First-principles data

r2SCAN+rVV10 gives a random solid solution of CdxZn1−xS (x = 0.75) [P63mc, no. 186] a mixing energy per atom (ΔE_mix) of 10.7 meV/atom, an interaction parameter of mixing Ω_mix of 0.114 eV per shared site, a ρ_calc of 4.69 g/cc and a relative excess volume V^E/V_Vegard of -0.2 %.

r²SCAN gives a random solid solution of Cu2Cd0.5Mn0.5SnS4 [I-42m, no. 121] a mixing energy per atom (ΔE_mix) of 1.2 meV/atom, an interaction parameter of mixing Ω_mix of 0.038 eV per shared site, a net spin magnetic moment per atom of 0.00 μB per atom, a ρ_calc of 4.58 g/cc and a relative excess volume V^E/V_Vegard of 0.0 %.

r²SCAN predicts that a random alloy of Mg0.492Ca0.508S [Fm-3m] has a mixing energy per atom (ΔE_mix) of 42.8 meV/atom, an interaction parameter of mixing Ω_mix of 0.343 eV per shared site, a ρ_calc of 2.62 g/cc and a relative excess volume V^E/V_Vegard of 0.7 %.

r2SCAN+rVV10 gives a random solid solution of GaxAl1−xSb (x = 0.622) [F-43m, no. 216] a mixing energy per atom (ΔE_mix) of 3.4 meV/atom, an interaction parameter of mixing Ω_mix of 0.029 eV per shared site, a ρ_calc of 5.07 g/cc and a relative excess volume V^E/V_Vegard of 0.1 %.

r2SCAN+rVV10 predicts that a random solid solution of CdS1−xSex (x = 0.636) [P63mc, no. 186] has a mixing energy per atom (ΔE_mix) of 3.6 meV/atom, an interaction parameter of mixing Ω_mix of 0.031 eV per shared site, a ρ_calc of 5.34 g/cc and a relative excess volume V^E/V_Vegard of -0.1 %.

r²SCAN predicts that a random alloy of Nb2.429Hf2.571Te4 [I4/m] has a mixing energy per atom (ΔE_mix) of -18.8 meV/atom, an interaction parameter of mixing Ω_mix of -0.135 eV per shared site, a ρ_calc of 9.53 g/cc and a relative excess volume V^E/V_Vegard of -0.3 %.

r²SCAN gives a random solid solution of V0.75Mo2.25B2 [P4/mbm, no. 127] a mixing energy per atom (ΔE_mix) of -20.2 meV/atom, an interaction parameter of mixing Ω_mix of -0.179 eV per shared site, a ρ_calc of 8.33 g/cc and a relative excess volume V^E/V_Vegard of 0.4 %.

r²SCAN gives a random alloy of Ti2Al0.25Sn0.75C [P63/mmc] a mixing energy per atom (ΔE_mix) of -15.7 meV/atom, an interaction parameter of mixing Ω_mix of -0.336 eV per shared site, a ρ_calc of 5.79 g/cc and a relative excess volume V^E/V_Vegard of -0.3 %.